{"compound": "Ba3GdRhO6 (barium gadolinium rhodium oxide)", "space_group": "R-3c, no. 167", "method": "PBE+U", "cell volume (hexagonal axes, Z = 6) [Å³]": 1093}
{"compound": "YCuS2 (yttrium copper sulfide)", "space_group": "P3m1, no. 156", "method": "r2SCAN", "unit cell volume [Å³]": 80.88, "number of atoms in the cell": 4, "volume per atom [Å³]": 20.22}
{"compound": "CuAuNiSn2", "space_group": "P3m1", "method": "SG4", "volume of the conventional unit cell (Z = 1) [Å³]": 86.19}
{"compound": "CuInCl4 (copper indium chloride)", "space_group": "I-4, no. 82", "method": "r2SCAN+rVV10", "unit-cell volume [Å³]": 301.2, "number of atoms in the cell": 12, "volume per atom [Å³]": 25.10}
{"compound": "LaYGeI2", "space_group": "R3m, no. 160", "method": "PBE+D3(BJ)", "conventional cell volume (hexagonal axes, Z = 3) [Å³]": 510.1}
{"compound": "Zn-Al compound ZnAl", "space_group": "R-3m, no. 166", "method": "r2SCAN", "cell volume V (hexagonal axes) [Å³]": 365.5, "number of formula units Z": 12, "volume per atom [Å³]": 15.23}
{"compound": "As2O5", "space_group": "C2/c, no. 15", "method": "r2SCAN", "volume of the conventional unit cell (Z = 4) [Å³]": 318.6}
{"compound": "RuCoAl2", "space_group": "Fm-3m", "method": "PET-OMat-S (machine-learned potential)", "unit cell volume (Z = 4) [Å³]": 202.3, "volume per atom [Å³]": 12.65}
{"compound": "RuPt", "space_group": "P-6m2", "method": "PET-OMat-S (machine-learned potential)", "unit-cell volume (Z = 1) [Å³]": 29.40, "volume per atom [Å³]": 14.70}
{"compound": "NdMn2Si2 (neodymium manganese silicide)", "space_group": "I4/mmm, no. 139", "method": "PBEsol", "unit cell volume [Å³]": 156.8, "number of atoms in the cell": 10, "volume per atom [Å³]": 15.68}
{"compound": "Cu-In compound CuIn", "space_group": "R-3m, no. 166", "method": "r2SCAN", "cell volume V (hexagonal axes, 6 atoms) [Å³]": 106.8}
{"compound": "CaYCo2Ge2 (calcium yttrium cobalt germanide)", "space_group": "P-3m1, no. 164", "method": "PBEsol", "volume of the unit cell [Å³]": 108.9, "number of atoms in the cell": 6, "volume per atom [Å³]": 18.15}
{"compound": "PdCuAsO", "space_group": "P4/nmm, no. 129", "method": "MS-PBEl", "cell volume V (8 atoms) [Å³]": 133.6}
{"compound": "KCaBr3", "space_group": "Cmcm", "method": "r2SCAN+rVV10", "volume of the unit cell (20 atoms) [Å³]": 627.8}
{"compound": "AlBNP", "space_group": "P3m1, no. 156", "method": "r2SCAN", "volume of the conventional unit cell (Z = 1) [Å³]": 45.81}
{"compound": "MgZnHgTe3 (magnesium zinc mercury telluride)", "space_group": "Imm2, no. 44", "method": "AM05", "cell volume V (12 atoms) [Å³]": 387.3}
{"compound": "orthorhombic MgSiN2", "space_group": "Pna2_1, no. 33", "method": "vdW-DF-cx", "volume of the unit cell [Å³]": 174.3, "number of formula units Z": 4}
{"compound": "Ti-Ta-Ru compound TiTaRu2", "space_group": "P4/mmm, no. 123", "method": "PBE", "cell volume [Å³]": 61.26, "number of formula units Z": 1}
{"compound": "calcite-type ScBO3", "method": "r2SCAN", "cell volume (hexagonal axes, 30 atoms) [Å³]": 300.6, "volume per atom [Å³]": 10.02}
{"compound": "KLaSn2O6 (potassium lanthanum tin oxide)", "space_group": "P4/mmm, no. 123", "method": "PBEsol", "unit cell volume [Å³]": 134.0, "number of formula units Z": 1, "volume per atom [Å³]": 13.40}
{"compound": "ordered Sn0.5Ge0.25Si0.25O2", "space_group": "I-4, no. 82", "method": "LDA", "unit cell volume (24 atoms) [Å³]": 239.2, "volume per atom [Å³]": 9.968}
{"compound": "Co2AgCu", "space_group": "R3m", "method": "r2SCAN", "unit cell volume (hexagonal axes, 12 atoms) [Å³]": 152.3}
{"compound": "AlOF", "space_group": "Pnma", "method": "r2SCAN+rVV10", "conventional cell volume (36 atoms) [Å³]": 366.1}
{"compound": "Ti2NbN3 (titanium niobium nitride)", "space_group": "I4/mmm, no. 139", "method": "r2SCAN", "volume of the unit cell (Z = 2) [Å³]": 119.7}